DFT results

SevenNet-0 (machine-learned potential) gives Sr2GeO4 (strontium orthogermanate) (space group P21/c) a volume of 15.5 Å³/atom.
r²SCAN gives MgHfN2 (space group I41/amd) a bulk modulus of 206 GPa.